compound & symmetry & method & cell volume (12 atoms) [Å³] \\
\hline
PdH$_{2}$ (palladium dihydride) & Fm$\bar{3}$m & DFT (PBEsol) & 85.77 \\